DFT results

Ag2HgSnS2Te2 in No. 42
functional: HSE06
conventional cell volume (32 atoms): 938.3 Å³